compound & space group & theory & result \\
\hline
LiGe(CN2)N & P3m1 & r2SCAN & density 3.39 g/cm³; energy above competing phases 177 meV/atom; cohesive energy 4.78 eV/atom \\
Al2InN3 & Cmc21 & r2SCAN+rVV10 & density 4.94 g/cm³; energy above competing phases 4 meV/atom; cohesive energy 5.25 eV/atom \\
Zr3CN2 & I4/mmm & r2SCAN & density 7.00 g/cm³; cohesive energy 7.38 eV/atom; states at Fermi level 0.26 per eV per atom \\
Na6SbBi & P-6m2 & PBE & density 3.176 g/cm³; mean distance to the nearest neighbour 3.155 Å; lattice constant a 5.418 Å; lattice constant c 9.640 Å; mean distance from the Sb site to its 11 nearest neighbours 3.346 Å \\
AlPS4 & P-42c & r2SCAN+rVV10 & density 2.14 g/cm³; energy above competing phases -16 meV/atom; cohesive energy 3.95 eV/atom \\
CsNb2HO5 & P2 & r2SCAN & density 5.04 g/cm³; energy above competing phases 127 meV/atom; cohesive energy 5.69 eV/atom \\
BaInSnH & P3m1 & r2SCAN+rVV10 & density 5.88 g/cm³; cohesive energy 3.28 eV/atom \\
Ag2Te3 & C2/c & r2SCAN+rVV10 & density 7.27 g/cm³; energy above competing phases 37 meV/atom; cohesive energy 2.78 eV/atom \\
IrLi4O5 & P-1 & r2SCAN & density 5.68 g/cm³; energy above competing phases -27 meV/atom; cohesive energy 4.45 eV/atom \\
Li6NCl3 & R-3 & r2SCAN+D4 & density 1.75 g/cm³; energy above competing phases 33 meV/atom \\
HgCs2I4 & I4/mmm & r2SCAN & density 4.66 g/cm³; energy above competing phases 54 meV/atom; cohesive energy 2.14 eV/atom \\
Cu2LaSbS4 & P21 & PBE & density 4.78 g/cm³; energy above competing phases 31 meV/atom; cohesive energy 4.11 eV/atom \\
WSr3N3 & P63/m & PBEsol & density 5.73 g/cm³; states at Fermi level 0.19 per eV per atom \\
NiTiMg2H6 & P4/mmm & r2SCAN+rVV10 & density 3.35 g/cm³; energy above competing phases 101 meV/atom; cohesive energy 3.03 eV/atom; states at Fermi level 0.16 per eV per atom \\
CrTiAs & I4/mmm & r2SCAN & density 6.43 g/cm³; cohesive energy 4.31 eV/atom; states at Fermi level 0.773 per eV per atom \\
Sr2ZrGeO6 & I4/m & r2SCAN & density 5.82 g/cm³; energy above competing phases 3 meV/atom; cohesive energy 6.07 eV/atom \\